Calculated properties

Within optB86b-vdW, CaLi2Ga in Fm-3m is found to have a volume of the conventional unit cell of 313.0 Å³ and a number of atoms in the cell of 16.
Within r2SCAN0, Dy4GaSbS9 in Aea2 is found to have a unit cell volume (120 atoms) of 2614 Å³.
VTiO3 in #161 was studied in r2SCAN+rVV10, where its unit cell volume (hexagonal axes) equals 304.2 Å³ and its number of atoms in the cell equals 30.
Within HSEsol+SOC, CaN6 in #11 is found to have a volume of the unit cell of 179.7 Å³ and a number of atoms in the cell of 14.